DFT results

Formula & Space group & Theory & Volume of the conventional unit cell (24 atoms) [Å³] \\
\hline
YMgRh2IrZn & Cmc21 & r2SCAN & 402.2 \\